{"formula": "Ag2ReCl6", "sg": "R-3", "xc": "r2SCAN+rVV10", "isochoric heat capacity CV at T = 50 K [J/(mol K)]": 89.1, "isochoric heat capacity CV at T = 100 K [J/(mol K)]": 147.6, "isochoric heat capacity CV at T = 200 K [J/(mol K)]": 196.2, "isochoric heat capacity CV at T = 298 K [J/(mol K)]": 210.6, "isochoric heat capacity CV at T = 600 K [J/(mol K)]": 220.5, "isochoric heat capacity CV at T = 1000 K [J/(mol K)]": 223.2}